First-principles data

Formula; Space group; Case; Theory; Result; experiment
YGa2; P6/mmm; -; PBEsol; calculated band gap 0.00 eV; band gap 0 eV (C32, a metal, no gap)
Ge3 O8 V1; Pmmm; -; r²SCAN; "largest site-resolved magnetic moment 0.76 μB; magnetization 0.00 T; lowest energy among non-FM spin configurations, referenced to FM -24 meV per magnetic atom"; -
O5 Te1 W1; P2_1; -; r²SCAN; atomic volume 15.4 Å3/atom; -
ordered NaI0.75Br0.25; Pm-3m; -; PET-OMAD-S (machine-learned potential); "Voigt–Reuss–Hill shear modulus 9.46 GPa; isotropic Young's modulus in the Voigt–Reuss–Hill (VRH) scheme 23.91 GPa; highest Γ-point phonon frequency of the simulation cell 144.4 cm⁻¹; ΔE_mix vs. Fm-3m NaI and Fm-3m NaBr 13.44 meV atom⁻¹; Poisson's ratio νH in the Hill approximation 0.263; vL (polycrystal) 2.837 km/s"; -
Au1 F4 Sc1; Imma; -; r²SCAN; "ρ 4.93 g cm⁻³; energy above the convex hull of competing phases 98 meV atom⁻¹; cohesive energy per atom 4.83 eV atom⁻¹"; -
Ag1 Cl5 Li4; I4/mmm; temperature: 300, carriers: holes, doping: 19; r²SCAN; "AMSET hole mobility along the second-best axis at 300 K 21 cm² V⁻¹ s⁻¹; polar optical phonon (POP) fraction of intrinsic hole scattering at 300 K 95 %; valence-band deformation potential 4.4 eV; ion-clamped dielectric constant passed to AMSET 3.2"; -
InCl3 (indium(III) chloride); Cmc2_1; -; PBE; calculated smallest valence-to-conduction band separation at the same k-point 3.59 eV; -
Al1 Cu1 Pt2; P3m1; -; r²SCAN; lowest zone-centre optic mode frequency (negative when imaginary) 50.68 cm⁻¹; -
Mo1 P4 Ta2 W1; Cm; As-for-P substitution (next to 2 Mo and 4 Ta), 12.5% As substitution; r²SCAN; average DOS within approximately ±0.4 eV of the Fermi level 0.398 states/eV per atom; -
Fe3 Ge1 Mg2; R-3m; -; PBE; "ρ 5.54 g cm⁻³; energy above the convex hull of competing phases 66 meV atom⁻¹; cohesive energy per atom 3.65 eV atom⁻¹; DOS(EF) 0.74 per eV per atom"; -
AuCu3-type YSn3; Pm-3m; -; PET-OMAD-S (machine-learned potential); bulk elastic modulus 60 GPa; -
Cd2 Cs1 Cu1 Se3; Ama2; -; r2SCAN+rVV10; formation energy from the elements -0.76 eV atom⁻¹; -
Br2 Cu1 O2 Sr2; I4/mmm; -; r²SCAN; "ρ 5.03 g cm⁻³; energy above the convex hull of competing phases -27 meV atom⁻¹; cohesive energy per atom 4.45 eV atom⁻¹"; -
Ni1 Pt1 Rh1 Ru1; Pmmm; -; vdW-DF-cx; net magnetization 0.13 μB/atom; -
BaPtTe; F-43m; -; PBE; net magnetization 0.00 μB/atom; -
B1 Cs1 O3 Pb1; P2_13; -; HSE06; "calculated smallest valence-to-conduction band separation at the same k-point 4.86 eV; bandgap calculated with spin–orbit coupling (SOC) 4.45 eV; ρ 5.05 g cm⁻³; energy above the convex hull of competing phases -4 meV atom⁻¹"; -
Ca1 Cs2 O7 Ta2; R-3m; -; r²SCAN; electron effective mass 0.59 mₑ; -
BaBe2(BO3)2; C2/m; -; r²SCAN; net magnetization 0.00 μB/atom; -
InGaSe2; P-3m1; sheet, 2 layers; LDA; energy of cleavage 0.15 J m-2; -
m-lanthanum niobate; -; -; r²SCAN; "ρ 5.85 g cm⁻³; energy above the convex hull of competing phases -84 meV atom⁻¹; cohesive energy per atom 7.05 eV atom⁻¹"; density 5.906 g/cm³ (monoclinic, powder, X-ray density, XRD unit cell)
Co2Mn3F10; C2/m; transition: Curie; r2SCAN+U fit to orders, Monte Carlo; Curie temperature from exchange parameters fitted to energies of magnetic configurations 67 K; -
TaSCl; R3m; -; r2SCAN+rVV10; "ρ 7.17 g cm⁻³; energy above the convex hull of competing phases 43 meV atom⁻¹; cohesive energy per atom 5.62 eV atom⁻¹"; -
Be1 Ni1 Si1; Pnma; -; r²SCAN; formation energy from the elements -0.29 eV atom⁻¹; -
Fe1 Li1 S2; I-42d; -; PBE; atomic volume 19.6 Å3/atom; -